C5H12N2O3 (P2/c) by r²SCAN+rVV10 → field gradient Vzz (N) -7.92 ×10²¹ V/m², field gradient's asymmetry (N) 0.32, quadrupole coupling size (N) 3.91 MHz, highest NQR line (N) 3.25 MHz
Mn2YS4 (P-1) by r²SCAN shifted to the HSE06 gap → refractive index at long wavelengths 2.75, electronic permittivity 7.54, refractive index at 589 nm 2.81, birefringence at long wavelengths 0.323, birefringence at 589 nm 0.419, onset of direct absorption at 1 per μm 1.36 eV
TiBiS2 (R-3m) by DFT (r2SCAN) → interband ε2 (0.5 eV) 29, interband ε2 (0.75 eV) 38, interband ε2 (1 eV) 20, interband ε2 (1.25 eV) 10, interband ε2 (1.5 eV) 9.1, interband ε2 (2 eV) 7.9
C5H5BF3NO (P-1) by r²SCAN+rVV10 → electron effective mass 4.00 electron masses
GaAu (Pnma), (011) surface plane by DFT (PBEsol) → work function 4.38 eV
Al10Si2O19 (Pm) by DFT (r2SCAN) → electron mass (along b) 0.43 m_e, electron mass (along a) 0.69 m_e, electron mass (along c) 3.2 m_e
AlY2LiO (P4/mmm) by DFT (r2SCAN) → absorption of a small sphere in water (400 to 700 nm) 19 μm²/μm³, absorption of a small sphere in water (700 to 1350 nm) 5.8 μm²/μm³
AuSiP (R3m), electrons by r²SCAN + spin-orbit coupling (remark: The undoped crystal's own electrons and holes change the coefficient by 10 μV/K or more up to 10¹⁸ per cm³ at 900 K, and the second set's often at heavier doping and lower temperature too. Those values hang on the gap, and on giving electrons and holes the same relaxation time. r2SCAN usually makes a gap too narrow. HSE06 gives these bands a gap of 1.34 eV) → Seebeck coefficient at 300 K (doping 1e+18 per cm³) -373 μV/K, Seebeck coefficient at 300 K (doping 1e+19 per cm³) -192 μV/K, Seebeck coefficient at 300 K (doping 1e+20 per cm³) -76 μV/K
scheelite thorium germanate, (101) surface plane, O termination above Ge by DFT (r2SCAN) → surface energy 1.30 J/m²
InAsO4 (I41/a) by DFT (r2SCAN) → bulk modulus 162 GPa
C15H15Cl5Cu5N3S3 (Cm), (010) surface, ending in H over H, CN, C2H2 and Cl, from the bulk band edges by r²SCAN+rVV10 → surface electron affinity 1.58 eV
Pb2RbCl5 (P2_1/c) by DFT-LDA → calculated least direct gap 3.56 eV; vs measured: band gap = 4.83 eV (monoclinic)
lithium niobate-type zinc metagermanate, 600 K by DFT (r2SCAN) → lattice thermal conductivity (a) 5.0 W/(m K), lattice thermal conductivity (b) 5.0 W/(m K), lattice thermal conductivity (c) 5.2 W/(m K)
ZnCuSrF7 (P2_1/c) by hybrid DFT (HSE06) → formation energy -2.59 eV per atom
SrBiCuOSe2 (P21/m) by DFT (r2SCAN) → elastic constant (C44) 28.7 GPa, elastic constant (C55) 23.1 GPa, elastic constant (C66) 21.4 GPa, elastic constant (C15) -3.7 GPa, elastic constant (C25) -5.9 GPa, elastic constant (C35) 8.2 GPa
PbMgRbCs (Ama2) by DFT (r2SCAN) → nearest neighbours (Mg–Pb) 2.84 Å, nearest neighbours (Rb–Pb) 4.03 Å, nearest neighbours (Cs–Rb) 4.04 Å
Cu3O2H2F4 (P2_1/c), 300 K by DFT (r2SCAN) → lattice thermal conductivity (a) 2.8 W/(m K), lattice thermal conductivity (b) 2.2 W/(m K), lattice thermal conductivity (c) 4.0 W/(m K)
SnPdAs (F-43m) by DFT (r2SCAN) → mean Bader basin volume (Pd) 19.0 Å³, mean Bader basin volume (Sn) 21.4 Å³, mean Bader basin volume (As) 22.5 Å³
SrCoGa5 (P4/mmm), Ba substituting for Sr, 1 in 4 by DFT (PBEsol) → substitution energy 0.76 eV
SrBa3N2F2 (Cm) by DFT (r2SCAN) → elastic constant (C11) 74.1 GPa, elastic constant (C12) 34.3 GPa, elastic constant (C13) 34.7 GPa, elastic constant (C22) 98.0 GPa, elastic constant (C23) 36.3 GPa, elastic constant (C33) 92.8 GPa
Be4MgBa (P6/mmm), (10-13) surface plane by DFT (PBEsol) → surface energy 0.89 J/m²
Al3ZnHf2 (R-3m) by HISS → lowest optical phonon at the zone centre (negative if imaginary) 124.7 cm⁻¹
VLiSi2O6 (P2_1/c) by r²SCAN+U → electron effective mass 48.00 electron masses
Al3Au2NiZr2Hf (Amm2) by DFT (r2SCAN) → plasma frequency 2.39 eV, rms Fermi velocity 3.36 ×10⁵ m/s, resistivity times mean free path 30.3 ×10⁻¹⁶ Ω m², lowest plasma frequency 1.56 eV, highest plasma frequency 3.38 eV, resistivity times mean free path along best axis 16.1 ×10⁻¹⁶ Ω m²